According to MACE-MPA-0 (machine-learned potential), Ag (+4.5% [001]/[110] shear strain) has a strain energy per atom of 4.668 meV/atom and a τ_shear of 1.845 GPa.
At the DFT (PBE) level, wurtzite CuCl (uniaxial strain ε = -1% along [11̄00]) shows a strain energy per atom of 0.235 meV/atom and a uniaxial stress (tension positive) of -0.287 GPa.
According to MEAM (force field), beta-PdCu (uniaxial strain ε = -1% along [110]) has a strain energy per atom of 0.223 meV/atom and a uniaxial stress (tension positive) of -0.527 GPa.
At the DFT (PBEsol) level, C1 Si1 (space group No. 156) (+2% strain along [11̄00], no Poisson relaxation) shows a strain energy per atom of 6.186 meV/atom and a uniaxial stress (tension positive) of 9.159 GPa.
At the DFT (PBEsol) level, hexagonal Na₃P ((0001) in-plane biaxial strain of -2%) shows a strain energy per atom of 5.680 meV/atom and a mean in-plane stress (negative in compression) of -1.611 GPa.
According to DFT (PBEsol), Ca1 O1 (uniaxial strain ε = +3% along [001]) has a strain energy per atom of 6.748 meV/atom and a uniaxial stress (tension positive) of 5.086 GPa.
At the DFT (PBEsol) level, Co1 Fe1 La2 Si2 (space group No. 115) ((001) in-plane biaxial strain of -0.75%) shows a strain energy per atom of 1.374 meV/atom and a mean in-plane stress (negative in compression) of -1.481 GPa.
At the Stillinger-Weber (force field) level, Te1 Zn1 ((001) in-plane biaxial strain of +0.8%) shows a strain energy per atom of 0.784 meV/atom and a mean in-plane stress (negative in compression) of 0.557 GPa.
According to PET-OMAD-S (machine-learned potential), wurtzite-derived ZnSiN₂ (uniaxial strain ε = -1.5% along [010]) has a strain energy per atom of 2.117 meV/atom and a uniaxial stress (tension positive) of -4.373 GPa.
According to PET-OMat-S (machine-learned potential), In2 N2 Sr3 Zr3 (space group No. 115) ((001) in-plane biaxial strain of -1.2%) has a strain energy per atom of 2.836 meV/atom and a mean in-plane stress (negative in compression) of -1.680 GPa.
According to DFT (PBEsol), BaCu2Se2 (space group I4/mmm) (-0.5% biaxial strain in the (001) plane) has a strain energy per atom of 0.386 meV/atom and a mean in-plane stress (negative in compression) of -0.545 GPa.
According to Stillinger-Weber (force field), wurtzite ZnS (space group P63mc) (-3% biaxial strain in the (0001) plane, other dimensions held) has a strain energy per atom of 29.16 meV/atom and a mean in-plane stress (negative in compression) of -9.925 GPa.